crystal, symmetry, theory, result
La2RuIr3Ga4, P-4m2, DFT (r2SCAN), average Bader volume of La 20.7 Å3; average Bader volume of Ru 19.3 Å3; average Bader volume of Ir 24.6 Å3; average Bader volume of Ga 13.8 Å3
Sc2Cr4Fe3C3, C2/c, DFT (r2SCAN), calculated bandgap 0.0 eV